* Ca2InGa2Si3O12F in #11: G0W0 from r2SCAN (with r2SCAN's spin-orbit coupling added) theoretical smallest direct gap from G0W0 with spin-orbit coupling 6.79 eV, theoretical ΔE_g (direct minus fundamental, SOC-corrected G0W0) 0.04 eV
* CsSrGaF6 in #149: DFT-r2SCAN formation energy relative to the convex hull 67 meV/atom, cohesive energy 4.54 eV per atom, theoretical density 3.58 g/cm³